Simulation summary

Task: estimate the r2SCAN + spin-orbit coupling result for p-type conduction in orthorhombic ordered MgSe₀.₈S₀.₂ [Immm].
Answer: Seebeck coefficient at 600 K (doping 1e+18 per cm³) 618 μV/K, Seebeck coefficient at 600 K (doping 1e+19 per cm³) 420 μV/K, Seebeck coefficient at 600 K (doping 1e+20 per cm³) 230 μV/K and Seebeck coefficient at 600 K (doping 1e+21 per cm³) 101 μV/K